First-principles data

compound; symmetry; method; result
monoclinic Bi3SbTe6; P21/m; HSE06 hybrid DFT; magnetic moment per formula unit 0.00 μB
NiAu; P4/nmm; WC; magnetic moment 0.48 μB per formula unit
trigonal As2MgO6; P-31m; r2SCAN meta-GGA; total magnetic moment 0.00 μB/formula unit
orthorhombic Cl2Ni; Pbcn; r2SCAN+U; magnetic moment per formula unit 0.00 μB
monoclinic FMoN7O24Sr16Ta7; Pm; r2SCAN meta-GGA; total magnetic moment 0.00 μB per formula unit
CdAs2O6; P-31m; r2SCAN+rVV10; magnetic moment 0.00 μB/formula unit
cubic Cd3In; Pm-3m; r2SCAN+rVV10; net magnetic moment per f.u. 0.00 μ_B
monoclinic O2Ti; Cm; r2SCAN meta-GGA; net moment 0.00 μB/formula unit